{"compound": "BiAuOS", "space_group": "C2/m", "method": "r2SCAN + SOC", "remark": "The undoped crystal's own electrons and holes change the coefficient by 10 μV/K or more up to 10²⁰ per cm³ at 300 K, up to 10²⁰ at 600 K and up to 10²⁰ at 900 K, and the second set's often at heavier doping and lower temperature too. Those values hang on the overlap, and on giving electrons and holes the same relaxation time. r2SCAN can close a real gap. HSE06 gives these bands a gap of 0.03 eV", "300 K undoped thermopower along the axis of third-highest σ [μV K⁻¹]": -17, "600 K undoped thermopower along the axis of third-highest σ [μV K⁻¹]": -33, "900 K undoped thermopower along the axis of third-highest σ [μV K⁻¹]": -40}
{"compound": "Ca2Nb2O7", "space_group": "P21", "system": "holes", "method": "HSE06 + SOC", "remark": "The holes are so heavy that they may hop rather than move in bands, which the calculation assumes", "S (900 K, doping 1e+18 cm⁻³) [μV K⁻¹]": 829, "S (900 K, doping 1e+19 cm⁻³) [μV K⁻¹]": 630, "S (900 K, doping 1e+20 cm⁻³) [μV K⁻¹]": 432, "S (900 K, doping 1e+21 cm⁻³) [μV K⁻¹]": 236}
{"compound": "Hg₃Tl₄O₂", "space_group": "C2/m", "method": "r2SCAN+rVV10", "L* value": 74, "a*": 1, "b* (CIELAB color)": 0.00, "CIE 1976 a,b chroma": 1}
{"compound": "AcMgZn₂In", "space_group": "I4̄m2", "method": "r2SCAN meta-GGA", "reflectance at 450 nm [%]": 55, "reflectance at 550 nm [%]": 55, "reflectance at 633 nm [%]": 54, "reflectance at 650 nm [%]": 54}
{"compound": "LaMg₂Cu₂Sn₂", "space_group": "R3̄m", "method": "r2SCAN meta-GGA", "ħω_p [eV]": 3.67, "root mean square (RMS) electron velocity on the Fermi surface [×10⁵ m/s]": 6.99, "electrical resistivity times electron MFP [×10⁻¹⁶ Ω m²]": 26.0, "ωp,min [eV]": 3.23, "plasma frequency along the direction where it is highest [eV]": 3.87, "ρ0λ along the best axis [×10⁻¹⁶ Ω m²]": 23.5}
{"compound": "PbCrO(BO₃)", "space_group": "Pnma", "system": "(100)-oriented surface, top layer O (out of 3 O), then B, 2 O (out of 3 O) and O", "method": "r2SCAN+U", "outward relaxation of surface O atoms relative to the slab center [Å]": -0.75}
{"compound": "K2NaUBr8", "space_group": "P2/m", "method": "r2SCAN+U", "magnetic moment per atom [Bohr magnetons per atom]": 0.1}
{"compound": "LiBiHfS₄", "space_group": "Imma", "method": "r2SCAN shifted to the HSE06 gap", "calculated energy difference ΔE (absorption onset minus band gap) [eV]": 0.86, "direct absorption edge (α = 10 μm⁻¹) [eV]": 2.80, "direct absorption coefficient at 589 nm [per μm]": 0.031, "ideal solar conversion efficiency of a 0.5 micron thick PV cell without phonon-assisted absorption [%]": 6.7}
{"compound": "MgZn₃(CO₃)₄", "space_group": "R3̄", "method": "r2SCAN meta-GGA", "electron–LO-phonon coupling constant αe": 3.26, "polaronic binding energy of a conduction electron [meV]": 200, "e⁻ polaron eff. mass [m₀]": 1.8, "mean longitudinal optical phonon energy [meV]": 61}
{"compound": "face-centered cubic Al (111) grown on rhombohedral MgCN₂ (011̄2)", "method": "r2SCAN+rVV10", "shortest interatomic distance across the interface [Å]": 2.04, "interfacial dipole [eV]": 0.596}
{"compound": "LaYAs₂Te₂", "space_group": "P2₁/m", "system": "superlattice period 2 + 2", "method": "DFT (PBEsol)", "V/N [Å³/atom]": 26}
{"compound": "Ti₄Mn₃Al", "space_group": "P4/mmm", "method": "r2SCAN meta-GGA", "magnetic Curie temperature [K]": 606, "mean-field estimate of the ordering temperature [K]": 1020, "Weiss temperature θW [K]": 1010}
{"compound": "β-Ga2O3", "space_group": "C2/m", "system": "N on O's site next to Sn on Ga's site", "method": "PBE0", "(2+/+) defect level above the top of the valence band [eV]": 1.53, "(+/0) defect level above the top of the valence band [eV]": 2.11}
{"compound": "Hf₂Ga₃", "space_group": "Fdd2", "method": "r2SCAN meta-GGA", "volume-specific absorption cross-section σ_abs/V of a small sphere in H₂O (400–700 nm) [μm²/μm³]": 12, "volume-specific absorption cross-section σ_abs/V of a small sphere in H₂O (700–1350 nm) [μm²/μm³]": 5.0}
{"compound": "BaMn₂V₂O₈", "space_group": "R3̄", "method": "r2SCAN+U shifted to the HSE06 gap", "static refractive index n(0)": 2.11, "ε∞": 4.44, "refractive index at 589 nm": 2.20, "Δn(λ → ∞)": 0.005, "Δn at 589 nm": 0.014, "Vd": 16}
{"compound": "Rb₄Pa₃NpS₁₂", "space_group": "Im3̄m", "method": "r2SCAN+rVV10", "300 K effective density of valence-band states NV [cm^-3]": 1.7e+20, "energy offset ΔE to the next same-spin valence band [eV]": 0.00, "magnitude of the VBM offset between spin channels [eV]": 0.03}
{"compound": "Au₅GeSb", "space_group": "P4/mmm", "method": "vdW-DF2", "V/N [Å³/atom]": 23}
{"compound": "TiVB₃", "space_group": "Cmcm", "method": "r2SCAN meta-GGA", "formation energy [eV atom⁻¹]": -1.0}
{"compound": "KRbAuBr₃I", "space_group": "Pm", "method": "HSE06 hybrid DFT", "N(E) within ~0.2 eV of EF [states/eV per atom]": 0.366, "modulus of rigidity (Hill average) [GPa]": 5.15, "E_VRH [GPa]": 13.18, "Poisson's ratio νH in the Hill approximation": 0.279, "longitudinal wave velocity of the polycrystalline aggregate [km/s]": 2.008, "aggregate shear-wave velocity VS [km/s]": 1.111}
{"compound": "Ba₃In₈Ga₃", "space_group": "C2/m", "method": "r2SCAN meta-GGA", "ħω_p [eV]": 4.05, "root mean square (RMS) electron velocity on the Fermi surface [×10⁵ m/s]": 6.55, "electrical resistivity times electron MFP [×10⁻¹⁶ Ω m²]": 21.3, "ωp,min [eV]": 3.87, "plasma frequency along the direction where it is highest [eV]": 4.14, "ρ0λ along the best axis [×10⁻¹⁶ Ω m²]": 19.4}
{"compound": "La₂Rh₂Ag", "space_group": "P2/m", "system": "(001) in-plane biaxial strain of -1.2%", "method": "PET-MAD-S 1.6 (machine-learned potential)", "lowest ω_opt(Γ) (< 0 if imaginary) [cm^-1]": 55.19}
{"compound": "TiZn–a-HfO₂ interface", "method": "r2SCAN meta-GGA", "remark": "a learned potential made the glass; this method failed a lab check: effective work function on HfO₂", "effective work function of the metal on the dielectric [eV]": 3.70}
{"compound": "Pt₂CuZn₅", "space_group": "I4/mmm", "method": "r2SCAN meta-GGA", "reflectance at 450 nm [%]": 47, "reflectance at 550 nm [%]": 79, "reflectance at 633 nm [%]": 82, "reflectance at 650 nm [%]": 82}
{"compound": "NiPd₃O₆", "space_group": "Cmmm", "method": "HSE06 hybrid DFT", "calculated energy gap [eV]": 1.0}